{"compound": "CdNiF6", "space_group": "R-3", "method": "GGA-PBEsol", "conventional cell volume (hexagonal axes, Z = 3) [Å³]": 295.6, "volume per atom [Å³]": 12.32}